compound; space group; system; functional; remark; orientationally averaged effective hole mass (harmonic average) [m₀]
Ga1 O3 Sc1; C2/m, monoclinic; -; PBE; doubtful; 1.465
Ag2 F5 Li3; Immm, orthorhombic; -0.8% (001) biaxial strain; PBEsol+D3(BJ); -; 2.215
Ba1 Mg2 Sb2; P-3m1, trigonal; -; r2SCAN; -; 0.275
In4 S1 Se3; Pm, monoclinic; freestanding sheet, thickness 1 layer; r2SCAN+D3(BJ); doubtful; 3.013